Simulation summary

We ran DFT-r2SCAN on LiBaCoH₆ (P312, trigonal) and found that its electron effective mass for density of states calculations is 5.1 m0, its Nc at 300 K is 2.9e+20 cm⁻³, its energy separation between the two lowest conduction bands is 1.89 eV, its hole effective mass mp* is 14 m0, its hole DOS effective mass is 24 m0 and its valence band effective density of states Nv at 300 K is 2.9e+21 cm⁻³.
We ran DFT-r2SCAN on Ge₅Si₁₁ (Cm, monoclinic) and found that its linear pressure coefficient of Eg is -18.4 meV/GPa, its theoretical hydrostatic deformation potential of the gap (dE_g/dlnV) is 1.64 eV, its theoretical volume deformation potential of the minimum direct band gap is 1.51 eV and its inverse volume compressibility is 89.2 GPa.
We ran DFT-r2SCAN on ScP₂O₇ (P2₁, monoclinic) and found that its shear elastic modulus is 25.7 GPa, its elastic modulus (E) is 66.9 GPa, its Poisson's ratio is 0.30, its density is 2.44 g/cm³, its inverse volume compressibility is 48.7 GPa and its universal anisotropy factor AU is 2.5.
When bromine replacing selenium in AgAuTeSe₃ (P2₁/m, monoclinic) (4f site at (0.06, 0.01, 0.29)) is calculated with DFT-HSE06 (remark: further charges may be stable), the (+/0) CTL above the VBM is 0.20 eV and the donor ionization energy (+/0) is 0.02 eV.
We ran r2SCAN+U+rVV10 on NaV₂Cl₈ (C2/m, monoclinic) and found that its site-projected magnetic moment of V is 1.33 μB.
When nitrogen replacing oxygen neighboring boron replacing silicon in hafnon (hafnium orthosilicate) is calculated with PBE0 (remark: B_Si–N_O(+1) has rearranged away from the named sites), the pairing energy for B_{Si}⁰ + N_{O}⁺ -> (B_{Si}–N_{O})⁺ (positive = bound) is 2.98 eV.
When Ti3Mn3GeSi2 (P-6) is calculated with r2SCAN+DMFT at 600 K with a fixed double counting, the share of the density of states projected onto magnetic ions at the poorer gap edge in dynamical mean-field theory (0 if there is no gap or a wide band sets it) is 0.00 %.
When gallium orthoniobate (I-4, tetragonal) is calculated with DFT-r2SCAN, the lowest zone-centre optic mode frequency (negative when imaginary) is 11.30 1/cm, the mean electronic dielectric constant ε∞ is 2.352, the polarization-averaged long-wavelength refractive index is 1.534 and the optical birefringence (extraordinary minus ordinary) is 0.000.